YAgTe₂ [P3̄m1, trigonal] by r²SCAN+rVV10 => magnetic moment per formula unit 0.00 μB
CdIn2Se4 [I-42m] by r²SCAN+rVV10 => total magnetic moment per formula unit 0.00 μB
NH₄Se₂Cl₃ [P1̄, triclinic] by r²SCAN+D4 => net magnetic moment 0.00 μB/formula unit
Cr₂Ge₄SeTe₅ [C2/m, monoclinic] by hybrid DFT (HSE06) (remark: another spin order may be lower) => total spin moment 8.11 μB/formula unit
Ag₂OF [Imma, orthorhombic] by DFT (r2SCAN) => magnetic moment 0.00 μB/formula unit
Lu₂TiO₅ [C2/c, monoclinic] by DFT (PBE) => total spin moment 0.00 μB per formula unit
V₃SiN [Cmcm, orthorhombic] by DFT (r2SCAN) => magnetic moment per formula unit 0.00 μB
MnCo₂Sn [P4/mmm, tetragonal] by DFT (r2SCAN) => magnetic moment per formula unit 5.13 μB
Ni13In9 [C2/m] by DFT (PBEsol) => magnetic moment per formula unit 0.00 μB
CoPt3Ni2 [C2/m] by DFT (PBEsol) (remark: another spin order may be lower) => net magnetic moment 4.26 μB per formula unit
CrRh₃ [P6₃/mmc, hexagonal] by mBEEF (remark: doubtful; other calculations of this phase find no net moment) => magnetic moment 1.73 μB/formula unit
LiLa₄CuO₈ [Cmmm, orthorhombic] by hybrid DFT (HSE06) => total spin moment 0.00 μB per formula unit
Sr₄Cu₂WMoO₁₂ [P4/m, tetragonal] by DFT (r2SCAN) => magnetic moment per formula unit 0.00 μB
VNCl [Cmmm, orthorhombic] by DFT (PBE) (remark: another spin order may be lower) => magnetic moment 0.53 μB per formula unit
Cs₂CuVTe₃S [Pca2₁, orthorhombic] by DFT (r2SCAN) => net magnetic moment 0.00 μB per formula unit
SrPtAs [P6₃/mmc, hexagonal] by r²SCAN+rVV10 => net moment per formula unit 0.00 μB